Computed values

Ni2Pd9Pt in P4/mmm / r²SCAN / unit cell volume (Z = 1) 173.2 Å³
Nb<sub>4</sub>Hf in Fmmm, #69 / PET-MAD-S 1.6 (machine-learned potential) / conventional cell volume (Z = 4) 379.0 Å³
IrRu in Pmma, #51 / HSEsol / cell volume 53.33 Å³ / number of atoms in the cell 4 / volume per atom 13.33 Å³
Co<sub>7</sub>Al<sub>2</sub>Ru<sub>3</sub> in P3m1, #156 / PET-OMat-S (machine-learned potential) / cell volume V 145.5 Å³ / number of formula units Z 1 / volume per atom 12.13 Å³
Mg<sub>2</sub>Si<sub>2</sub>C<sub>2</sub>O<sub>3</sub> in P-3m1, #164 / r²SCAN / volume of the unit cell 87.57 Å³ / number of formula units Z 1
GaMoSb in I4mm, #107 / MACE-MPA-0 (machine-learned potential) / unit cell volume (6 atoms) 104.9 Å³
MoSTe in R3m, #160 / PBE+D3(BJ) / volume of the conventional unit cell (hexagonal axes, 9 atoms) 181.2 Å³
AlAgS<sub>2</sub> in P3m1, #156 / optB86b-vdW / unit-cell volume (Z = 1) 73.08 Å³
Hg<sub>2</sub>STe in R3m, #160 / Stillinger-Weber (force field) / unit cell volume (hexagonal axes) 348.2 Å³ / number of formula units Z 3
Sr₂AsBr in I4₁/amd, #141 / GGA-PBEsol / volume of the conventional unit cell 504.9 Å³ / number of formula units Z 4 / volume per atom 31.56 Å³
Al<sub>3</sub>PtZr<sub>2</sub> in Cmmm, #65 / HSE / unit cell volume 210.1 Å³ / number of atoms in the cell 12
HfZr3Cu2 in P4mm / HSE / unit-cell volume 116.3 Å³ / number of atoms in the cell 6 / volume per atom 19.38 Å³
AlYSrBaO<sub>5</sub> in Ima2, #46 / PBE0 / unit cell volume (Z = 4) 508.0 Å³
AuAg<sub>9</sub> in P4/m, #83 / GGA-PBEsol / cell volume (10 atoms) 166.4 Å³
V<sub>3</sub>Ra<sub>2</sub>K<sub>2</sub>F<sub>12</sub> in I4/mmm, #139 / r2SCAN+rVV10 / unit cell volume (38 atoms) 565.1 Å³ / volume per atom 14.87 Å³
FeNi4Sn4 in P63/mmc / r²SCAN / cell volume V 290.9 Å³ / number of formula units Z 2
CuNi<sub>2</sub>Ti in I4/mmm, #139 / r²SCAN / unit-cell volume 94.16 Å³ / number of atoms in the cell 8
wurtzite ZnTe / bond-order (force field) / cell volume V (Z = 2) 109.6 Å³ / volume per atom 27.41 Å³
La<sub>4</sub>H<sub>3</sub>F<sub>9</sub> in Cm, #8 / PET-MAD-S 1.6 (machine-learned potential) / unit cell volume (Z = 2) 432.4 Å³
Co5Ni3 in P4/mmm / r²SCAN / volume of the conventional unit cell 85.28 Å³ / number of formula units Z 1
Pb<sub>3</sub>K<sub>2</sub>Cl<sub>8</sub> in C2/m, #12 / r2SCAN+rVV10 / volume of the conventional unit cell (Z = 2) 886.3 Å³
PdSi in Pm-3m, #221 / r²SCAN / conventional cell volume (2 atoms) 28.01 Å³ / volume per atom 14.00 Å³
AlSbO3 in P21/c / HSE / cell volume 253.8 Å³ / number of atoms in the cell 20
MnCoNi14 in Amm2 / PET-OMat-S (machine-learned potential) / conventional cell volume (Z = 2) 349.3 Å³ / volume per atom 10.92 Å³